Computed values

According to r2SCAN meta-GGA, SrAg6Al2 (P4/mmm) has a minimum silver–aluminum bond distance d_min of 2.63 Å, a minimum Ag–Ag interatomic distance of 2.85 Å and a minimum strontium–silver bond distance d_min of 3.48 Å. According to r²SCAN+rVV10, CsCu2I2Br (P21/m) has a minimum copper–bromine bond distance d_min of 2.47 Å, a minimum copper–iodine bond distance d_min of 2.59 Å and a minimum cesium–iodine bond distance d_min of 3.81 Å. According to r2SCAN meta-GGA, calcium scandium oxide (Pnma) has a minimum scandium–oxygen bond distance d_min of 2.06 Å and a minimum calcium–oxygen bond distance d_min of 2.41 Å. At the r²SCAN+rVV10 level, La6P2TeSe3 (C2/m) shows a minimum lanthanum–phosphorus bond distance d_min of 2.95 Å, a minimum lanthanum–selenium bond distance d_min of 2.98 Å and a minimum lanthanum–tellurium bond distance d_min of 3.16 Å. At the r2SCAN meta-GGA level, CaRh2P2 (P-3m1) shows a minimum rhodium–phosphorus bond distance d_min of 2.32 Å and a minimum calcium–phosphorus bond distance d_min of 2.94 Å. At the r²SCAN+rVV10 level, SrPd2Bi3 (C2/m) shows a minimum palladium–bismuth bond distance d_min of 2.77 Å and a minimum strontium–palladium bond distance d_min of 3.20 Å. At the r2SCAN meta-GGA level, Ra3AmTa2O9 (P-3m1) shows a minimum tantalum–oxygen bond distance d_min of 1.93 Å, a minimum americium–oxygen bond distance d_min of 2.38 Å and a minimum radium–oxygen bond distance d_min of 2.98 Å. According to r2SCAN meta-GGA, Hf4AgZn (P4/mmm) has a minimum hafnium–zinc bond distance d_min of 2.89 Å and a minimum hafnium–silver bond distance d_min of 3.00 Å.